formula; space group; method; remark; result
MoPt2-type CrNi2; -; r²SCAN; -; unit cell volume (6 atoms) 63.44 Å³
Nb3V2N5; C2/m, No. 12; PET-OMat-S (machine-learned potential); not the ground state; "unit cell volume 204.6 Å³; number of atoms in the cell 20; volume per atom 10.23 Å³"
Ti2NbN3; P4/nmm, No. 129; r²SCAN; -; "unit cell volume 119.3 Å³; number of formula units Z 2"
La3GeS2; Immm, No. 71; PET-OMAD-S (machine-learned potential); -; unit cell volume (12 atoms) 317.8 Å³
YCd2; P6/mmm, No. 191; LDA; -; "unit cell volume (3 atoms) 67.83 Å³; volume per atom 22.61 Å³"
W2IrRu; P4/mmm, No. 123; optB88-vdW; -; "unit cell volume (Z = 1) 60.62 Å³; volume per atom 15.15 Å³"
CoNiSn4; R-3m, No. 166; PET-OMat-S (machine-learned potential); -; unit cell volume (hexagonal axes, 18 atoms) 362.6 Å³
defect chalcopyrite cadmium indium telluride; -; GGA-PBE; -; unit cell volume (14 atoms) 515.8 Å³